MACE-MPA-0 (machine-learned potential) predicts that Pb2Hg2ZnTe5 [I-4m2, #119] has a cell volume V (Z = 2) of 803.6 Å³.

r2SCAN predicts that AuCuIn [P-6m2, #187] has a cell volume V of 208.1 Å³ and a number of formula units Z of 4.

r2SCAN+SOC gives Si5C [Cm, #8] a cell volume V of 201.2 Å³ and a number of formula units Z of 2.

PBEsol gives Ba2BiAsO2Te3 [Cm] a unit cell volume of 501.1 Å³ and a number of atoms in the cell of 18.

r2SCAN gives Ba4Ce2In2O11 [Pm, #6] a volume of the conventional unit cell (19 atoms) of 324.5 Å³.

PBEsol gives WO3 [P4/nmm] a volume of the unit cell (Z = 2) of 111.1 Å³ and a volume per atom of 13.89 Å³.

LDA predicts that Ti2InC MAX phase has a cell volume V (8 atoms) of 114.1 Å³ and a volume per atom of 14.26 Å³.

HSE06 predicts that Ag6N2O6SeS [R3, #146] has a cell volume (hexagonal axes, 48 atoms) of 737.0 Å³.

r2SCAN predicts that rock-salt SnS [Fm-3m, #225] has a volume of the unit cell of 196.2 Å³, a number of atoms in the cell of 8 and a volume per atom of 24.53 Å³.

HSEsol predicts that IrPt2Al4 [C2/m, #12] has a volume of the unit cell (Z = 2) of 207.6 Å³.

r2SCAN predicts that CuMg2IrO6 [R3, #146] has a unit cell volume (hexagonal axes) of 308.7 Å³ and a number of formula units Z of 3.

r2SCAN predicts that Y4PtIn [F-43m, #216] has a cell volume of 2610 Å³, a number of atoms in the cell of 96 and a volume per atom of 27.19 Å³.

PBEsol predicts that Sc2InAuSe4 [P2/m, #10] has a cell volume of 181.2 Å³, a number of atoms in the cell of 8 and a volume per atom of 22.65 Å³.

RPBE gives NbTa [Cmmm, #65] a volume of the unit cell (4 atoms) of 74.14 Å³ and a volume per atom of 18.53 Å³.

HSE06 gives alpha-GeTe [R3m, #160] a cell volume V (hexagonal axes, Z = 3) of 164.5 Å³.

r2SCAN gives Al3GaPAs2Sb [P1] a volume of the conventional unit cell (8 atoms) of 189.5 Å³.

r2SCAN+U gives NiOsF6 [R-3] a volume of the unit cell (hexagonal axes, 24 atoms) of 294.7 Å³.

PBEsol predicts that HfPtGe [P6_3mc, #186] has a unit cell volume (6 atoms) of 103.5 Å³.

r2SCAN+rVV10 gives K2NpI6 [R-3, #148] a unit cell volume (hexagonal axes) of 1177 Å³ and a number of formula units Z of 3.

r2SCAN gives HfZr2InB [P4/mmm, #123] a unit cell volume of 99.50 Å³ and a number of atoms in the cell of 5.

PET-OMat-S (machine-learned potential) predicts that Cu2GeSe3 [Cc, #9] has a cell volume V of 535.1 Å³ and a number of formula units Z of 4.

r2SCAN predicts that Ta3AlC [Cmcm, #63] has a volume of the conventional unit cell of 295.4 Å³ and a number of atoms in the cell of 20.

MACE-MPA-0+D3(BJ) (machine-learned potential) predicts that Sb2Se2Te [R-3m] has a cell volume V (hexagonal axes) of 418.1 Å³, a number of atoms in the cell of 15 and a volume per atom of 27.87 Å³.

r2SCAN gives CdCr2Se3S [Imm2, #44] a cell volume V of 608.7 Å³ and a number of formula units Z of 4.